Simulation summary

## Ni₃Co₃Fe₂ (P-4m2, No. 115)
PBEsol results
conventional cell volume: 84.49 Å³
number of atoms in the cell: 8

## BiSb₃STe₂Se₃ (Cm, No. 8)
PBE+D3(BJ) results
volume of the conventional unit cell (20 atoms): 569.2 Å³
volume per atom: 28.46 Å³

## LiFeO2 (Fd-3m)
PBE+U results
conventional cell volume (Z = 16): 600.3 Å³

## Hf9Hg5C8 (P-3m1)
r²SCAN results
volume of the unit cell (22 atoms): 348.9 Å³

## AgCaTeF (P4/nmm, No. 129)
r²SCAN results
volume of the unit cell (Z = 2): 166.9 Å³

## Cd₄Te₃Se (P-43m, No. 215)
bond-order (force field) results
unit cell volume: 258.5 Å³
number of formula units Z: 1
volume per atom: 32.32 Å³

## NbKSe₃ (Pm-3m, No. 221)
vdW-DF3-opt2 results
unit-cell volume (5 atoms): 131.2 Å³

## In₅P₃As₂ (Cm, No. 8)
GFN1-xTB (tight binding) results
volume of the unit cell: 542.2 Å³
number of formula units Z: 2

## GaNaSe₂O₈ (C2/m, No. 12)
HSE12s results
unit cell volume (Z = 2): 318.6 Å³

## Mo₃ReS₈ (P-6m2, No. 187)
rev-vdW-DF2 results
volume of the unit cell (Z = 1): 215.8 Å³

## AlInTe₃ (Cc, No. 9)
r²SCAN results
cell volume V: 700.2 Å³
number of atoms in the cell: 20

## NbPdSi (Pnma)
HISS results
volume of the unit cell (12 atoms): 177.7 Å³

## PbS (R3m)
revTPSS results
cell volume (hexagonal axes): 567.2 Å³
number of formula units Z: 9

## PbBeS2 (I4/mcm)
LDA results
unit cell volume (16 atoms): 291.6 Å³

## GeSiO₄ (Imm2, No. 44)
rigid-ion Morse (force field) results
unit cell volume: 469.6 Å³
number of atoms in the cell: 24
volume per atom: 19.57 Å³

## NiAs-type PbPt
r²SCAN results
unit cell volume: 89.36 Å³
number of atoms in the cell: 4
volume per atom: 22.34 Å³

## SnZrO₄ (Cmmm, No. 65)
r2SCAN0 results
volume of the unit cell (Z = 2): 147.1 Å³
volume per atom: 12.26 Å³

## RuZr₂Sb₂ (F-43m, No. 216)
r²SCAN results
volume of the conventional unit cell: 1855 Å³
number of atoms in the cell: 80

## B₅N₄As (I-4m2, No. 119)
PBEsol results
conventional cell volume (Z = 2): 143.0 Å³

## Ru2Ni (P4/nmm)
PBEsol results
cell volume V (Z = 2): 74.63 Å³

## Ti5ZnGa3 (P63/mcm)
r²SCAN results
unit-cell volume (Z = 2): 284.0 Å³
volume per atom: 15.78 Å³

## Tl₂Mg₆N (Fm-3m, No. 225)
HSEsol+SOC results
cell volume: 676.7 Å³
number of atoms in the cell: 36
volume per atom: 18.80 Å³

## Nb6PtGa (Pm-3)
PBEsol results
unit cell volume (8 atoms): 134.8 Å³
volume per atom: 16.85 Å³

## CoCuS₄ (P2₁/c, No. 14)
r²SCAN results
conventional cell volume: 179.9 Å³
number of formula units Z: 2

## Cu₃SbS₄ (I-43m, No. 217)
MACE-MPA-0 (machine-learned potential) results
unit cell volume (Z = 2): 283.5 Å³
volume per atom: 17.72 Å³

## InP (P63/mmc)
PBE+D3(BJ) results
volume of the unit cell: 83.71 Å³
number of formula units Z: 2

## CoSbF6 (P3)
r2SCAN+U+rVV10 results
cell volume (Z = 4): 426.6 Å³

## dilead trioxide (P2₁/c, No. 14)
PBEsol results
unit cell volume: 308.6 Å³
number of formula units Z: 4

## niobium gallium carbide (R3m, No. 160)
r²SCAN results
unit cell volume (hexagonal axes, Z = 3): 172.9 Å³

## CsAsBr₄ (Cmmm, No. 65)
r²SCAN results
volume of the unit cell: 488.6 Å³
number of atoms in the cell: 12
volume per atom: 40.72 Å³

## Co₂Fe₃ (P4/mmm, No. 123)
SevenNet-l3i5 (machine-learned potential) results
unit cell volume: 116.9 Å³
number of formula units Z: 2

## HfSn3O8 (Cmmm)
CHGNet 0.3.0 (machine-learned potential) results
cell volume V: 269.5 Å³
number of atoms in the cell: 24